BiCuS2 (R-3m, No. 166)
functional: r2SCAN
frequency of the lowest Γ-point optical mode (negative values denote imaginary frequencies): 47.44 cm⁻¹
mean clamped-ion dielectric constant: 8.517
direction-averaged n(0): 2.918

thortveitite (scandium pyrosilicate), Pr_Sc center, in the growth regime where the defect forms most readily
functional: r2SCAN with HSE06 band edges
formation energy (EF = Eg/2): 0.69 eV